Simulation summary

At the DFT (PBEsol) level, FeSi-type AlPt shows a unit-cell volume (Z = 4) of 115.4 Å³.
According to DFT (r2SCAN), La3SiN4F in Pnma, No. 62 has a unit-cell volume (36 atoms) of 530.6 Å³.
At the PW91 level, RuLaBa2O6 in R-3, No. 148 (remark: not the ground state) shows a unit-cell volume (hexagonal axes, Z = 3) of 480.1 Å³.
At the GFN1-xTB (tight binding) level, Ge3Sn3Si2 in Cm, No. 8 shows a unit-cell volume of 445.1 Å³, a number of formula units Z of 2 and a volume per atom of 27.82 Å³.
At the DFT (PBE) level, AlAg3 in Pm-3m shows a unit-cell volume of 68.49 Å³ and a number of atoms in the cell of 4.
According to MACE-MPA-0 (machine-learned potential), face-centered cubic zinc has a unit-cell volume of 60.13 Å³ and a number of atoms in the cell of 4.
According to DFT (r2SCAN), Al11V9Ti4 in Cmmm, No. 65 has a unit-cell volume of 723.8 Å³ and a number of atoms in the cell of 48.
At the r2SCAN0 level, alpha-CoI2 in P-3m1 shows a unit-cell volume (Z = 1) of 100.1 Å³ and a volume per atom of 33.37 Å³.
At the DFT (PBEsol) level, Sc2PbB in P63/mmc shows a unit-cell volume (Z = 2) of 157.4 Å³.
At the SevenNet-l3i5 (machine-learned potential) level, Cu3BeO4 in P3m1, No. 156 shows a unit-cell volume (Z = 1) of 82.13 Å³.
According to OFR2, Pt3Si in Pm-3m, No. 221 has a unit-cell volume of 57.98 Å³ and a number of atoms in the cell of 4.
According to optPBE-vdW, Cs6OTe2 in P-3m1, No. 164 has a unit-cell volume (Z = 1) of 392.1 Å³ and a volume per atom of 43.57 Å³.
According to PET-OMat-S (machine-learned potential), Co2CsAs2 in I4/mmm, No. 139 has a unit-cell volume (Z = 2) of 220.9 Å³ and a volume per atom of 22.09 Å³.
At the MACE-MPA-0+D3(BJ) (machine-learned potential) level, Y2SnTiO6 in R32 shows a unit-cell volume (hexagonal axes) of 436.1 Å³ and a number of atoms in the cell of 30.
According to r2SCAN+rVV10, Sc4SnSbTe2 in P2/m has a unit-cell volume (8 atoms) of 202.5 Å³.
At the hybrid DFT (HSE06) level, BaCaSnP2 in Cmc21 shows a unit-cell volume of 568.0 Å³ and a number of atoms in the cell of 20.
According to PBE+D3(BJ), Ga6In6S6TeSe5 in P31m, No. 157 has a unit-cell volume of 617.7 Å³ and a number of formula units Z of 1.
According to PET-OMat-S (machine-learned potential), Pt2Co3Si10 in I4/mmm, No. 139 has a unit-cell volume (Z = 2) of 422.8 Å³.
At the SevenNet-l3i5 (machine-learned potential) level, AlCu3Ni in R3m, No. 160 shows a unit-cell volume (hexagonal axes, 15 atoms) of 185.7 Å³ and a volume per atom of 12.38 Å³.
According to DFT (r2SCAN), ZrTiN in Pmn21 has a unit-cell volume of 85.24 Å³ and a number of formula units Z of 2.
At the DFT (r2SCAN) level, Ti2HfCN2 in P3m1, No. 156 shows a unit-cell volume of 62.85 Å³ and a number of atoms in the cell of 6.
At the SevenNet-0 (machine-learned potential) level, PbFeHf in P-62m, No. 189 shows a unit-cell volume of 175.8 Å³ and a number of atoms in the cell of 9.
At the DFT (r2SCAN) level, WMoY2As6 in Pm, No. 6 shows a unit-cell volume (10 atoms) of 300.9 Å³.
At the hybrid DFT (HSE06) level, B2 NiAl in Pm-3m shows a unit-cell volume (2 atoms) of 23.54 Å³ and a volume per atom of 11.77 Å³.